YHfB4 in No. 191 | r2SCAN | Fermi-level density of states g(EF) in the presence of SOC 0.21 per eV per atom | SOC-corrected cohesive energy 6.67 eV per atom
elemental magnesium (Mg) in No. 166 | r2SCAN | optical absorption per unit volume of a small spherical particle in water between 400 and 700 nm 3.9 μm²/μm³ | optical absorption per unit volume of a small spherical particle in water between 700 and 1350 nm 0.82 μm²/μm³
ScHTe in P-6m2 | HSE06 | calculated band-gap energy 1.2 eV
V6Mn5Ga in No. 71 | r2SCAN | average volume per atom 14 Å^3/atom
NaAu3HfTe4 in No. 215 | r²SCAN+rVV10 | Vzz at the Na nucleus 0.00 ×10²¹ V/m² | Vzz at the Hf nucleus 0.00 ×10²¹ V/m² | Vzz at the Te nucleus -25.9 ×10²¹ V/m² | EFG asymmetry (Te) 0.00
WRhNi4 in No. 216 | HSE06 | lowest zone-center optical phonon frequency (negative if imaginary) 106.7 cm^-1
Y2MnRh3Ge4 in No. 115 | r2SCAN | number of 4d electrons per yttrium atom in filled states 2.0 | Y 4d-band center vs. EF (occupied states) -2.50 eV | number of 3d electrons per manganese atom in filled states 5.6 | Mn 3d-band center vs. EF (occupied states) -3.03 eV | number of 4d electrons per rhodium atom in filled states 8.4 | Rh 4d-band center vs. EF (occupied states) -2.86 eV
Sr3ZrTi2O9 in No. 164 | SevenNet-l3i5 (machine-learned potential) (remark: without LO-TO splitting) | highest-frequency Γ mode without LO–TO splitting 824 cm^-1
Fr3Mn2Cl8 in C2/m | r²SCAN+U+rVV10 | Mn 3d contribution to N(EF) in states per eV per Mn atom 1.01 | Cl 3p contribution to N(EF) in states per eV per Cl atom 0.47
CuFe0.5B0.5S2 in No. 122, random solid solution | r2SCAN | average magnitude of the local Fe spin moment (atomic spheres) 3.29 μ_B
Ge3Si in No. 156 | r2SCAN | a-axis length 3.949 Å | c-axis lattice parameter 6.526 Å | calculated density 4.635 g/cc | average nearest-neighbour interatomic distance 2.419 Å
ZrNi2B2 in No. 139 | rMS-RPBEl | average volume per atom 10 Å^3/atom
Zr2Pd9Zn in No. 123 | r2SCAN | modulus of rigidity 68.8 GPa | Young's modulus E 183 GPa | Poisson's coefficient ν 0.33 | calculated density 10.7 g/cc | bulk modulus B 176 GPa | AU 0.75
NiVSb2 in No. 194 | SCAN | near-Fermi-level density of states (DOS, window half-width ≈ 0.2 eV) 0.619 states/eV per atom
CaPt2GaSn in No. 129 | PET-MAD-S 1.6 (machine-learned potential) (remark: doubtful: it relaxed to a cell whose proportions differ from the given one's by over 8%) | heat of formation -0.8 eV per atom
2D heterostructure WTeS/GeS | r²SCAN+rVV10 with HSE06 band edges | conduction band lineup (WTeS measured from GeS) -1.23 eV
a-La0.6Zr0.4O1.7 gate dielectric on GaN | dielectric-dependent PBE0 (remark: a learned potential made the glass) | calculated band-gap energy of the gate insulator 5.548 eV
Mg2PtIn8 in No. 123 | r2SCAN | resistivity–mean free path product along the worst axis 16.0 ×10⁻¹⁶ Ω m²
YFeC2 in No. 38 | r2SCAN | average volume per atom 12 Å^3/atom
TeSe2 in R-3m, interstitial Se | r²SCAN+rVV10 with HSE06 band edges | (2+/1+) level relative to the valence band maximum 0.40 eV | (2+/1+) level's depth below the conduction band minimum 0.00 eV | (1+/0) level relative to the valence band maximum 0.41 eV | (1+/0) level's depth below the conduction band minimum 0.00 eV
AuSb(PO4)2 in No. 12 | r2SCAN | calculated density 4.69 g/cc
Si2ON2 in Cmc21 | HSEsol | elastic modulus C33 334 GPa | elastic modulus C44 143 GPa | elastic modulus C66 79.4 GPa
RuRhZnSn in No. 216 | HSE06 | near-Fermi-level density of states (DOS, window half-width ≈ 0.2 eV) 0.225 states/eV per atom | Fermi-surface average of vF 10.03 10⁵ m/s
TiNbMoZn in No. 99 | r2SCAN | average volume per atom 16 Å^3/atom
AlTa4Se8 in F-43m | r²SCAN+rVV10 | average volume per atom 22 Å^3/atom
PTeS2 in No. 1 | HSE06 | calculated band-gap energy 1.9 eV
Nd4Mg3Co2 in P2/m | r2SCAN | bare plasma frequency ωpl 1.96 eV | vF,rms 2.16 ×10⁵ m/s | bulk resistivity × electron mean free path 30.3 ×10⁻¹⁶ Ω m² | smallest principal plasma frequency 1.76 eV | largest principal value of ωp 2.10 eV | product of resistivity and electron mean free path along the most favourable axis 27.8 ×10⁻¹⁶ Ω m²
Mn3Co(110) in No. 123, d_slab = 5.9 Å | PBEsol (remark: doubtful) | calculated band-gap energy 0.0 eV
K2Pb3(CO3)3F2 in No. 194 | r²SCAN shifted to the HSE06 gap+SOC | direct-transition absorption onset at α = 1 × 10⁴ cm⁻¹ 4.61 eV | calculated absorption threshold measured from the band-gap energy 0.32 eV | direct-transition absorption onset at α = 10 × 10⁴ cm⁻¹ 4.64 eV | direct contribution to the absorption coefficient at 589 nm 0.00 per μm | maximum theoretical PV efficiency for a 0.5-micrometer-thick absorber (direct absorption only) 0.0 %
Zr6Fe2Au in No. 71 | r2SCAN | density of states at the Fermi level 0.81 per eV per atom
MgLaAuGa in No. 216 | MS-PBEl | Fermi-surface average of vF 6.975 10⁵ m/s
NaBaP in P-62m | r2SCAN | powder SHG coefficient 26.5 pm/V | d_max for E(2ω) ∥ E(ω) 38.4 pm/V | Miller's ratio 0.105 pm/V